TiMgGa (space group P63/mmc)
functional: HSE06
N(E) within ~0.4 eV of E_F: 0.386 states/eV per atom
polycrystalline shear modulus in the Voigt-Reuss-Hill approximation: 62.28 GPa
E_VRH: 152.9 GPa
elastic stiffness c11: 165.4 GPa
elastic stiffness c12: 78.33 GPa
elastic stiffness c13: 36.91 GPa